Cu₂In₂S₅Zn (Cm) was studied in r2SCAN shifted to the HSE06 gap, where its calculated absorption edge offset above E_g equals 0.10 eV, its threshold energy for direct absorption of 10 per micrometer equals 2.57 eV, its direct absorption coefficient at 589 nm equals 6.3 per μm and its limiting efficiency of a 0.5-micrometre-thick solar cell based on the direct absorption spectrum equals 29.8 %.
BiLaPd (P6₃mc) was studied in r2SCAN+rVV10, where its ΔH_f equals -1.1 eV/atom.
Bi12TiO20 (I23) was studied in r²SCAN, where its phonon cut-off frequency ν_max equals 719 cm⁻¹, its average phonon frequency equals 268 cm⁻¹, its Debye temperature from the first moment of the phonon density of states equals 514 K, its width of the largest phonon bandgap equals 45 cm⁻¹, its ZPVE equals 49.8 meV per atom and its specific heat capacity at constant volume c_V (T = 298 K) equals 0.240 J/g·K.
Within r²SCAN, LuO₆Pa₂ (Immm) is found to have an ε″ (interband, 0.5 eV) of 9.4, an ε″ (interband, 0.75 eV) of 5.5, an ε″ (interband, 1 eV) of 1.7, an ε″ (interband, 1.25 eV) of 0.96, an ε″ (interband, 1.5 eV) of 0.42 and an ε″ (interband, 2 eV) of 0.19.
Within r2SCAN+rVV10 with HSE06 band edges, the Fe(Ti) defect in α-BrNTi (Pmmn) (in equilibrium with the competing phases the host would decompose into) (remark: further charges may be stable) is found to have an E_form (E_F at midgap) of 2.17 eV.
BiO₄V (P2₁/c) was studied in r²SCAN, where its net magnetization equals 0.0 μB/atom.
a (0001)-oriented Ti₃W₄ surface (R3̄m) (19.0-Å-thick slab) was studied in HSE, where its calculated E_g equals 0.0 eV.
GaPd₄Y₅ (P4/mmm) was studied in r²SCAN, where its Y 4d PDOS per atom integrated over occupied states equals 2.0, its band center ε_4d − E_F of occupied Y states equals -2.36 eV, its Pd 4d PDOS per atom integrated over occupied states equals 9.3, its band center ε_4d − E_F of occupied Pd states equals -3.39 eV, its Ga 4s PDOS per atom integrated over occupied states equals 1.2 and its band center ε_4s − E_F of occupied Ga states equals -6.34 eV.